chalcopyrite InLiTe2 [#122] was studied in DFT (PBEsol), where its unit-cell volume equals 518.4 Å³, its number of formula units Z equals 4 and its volume per atom equals 32.40 Å³.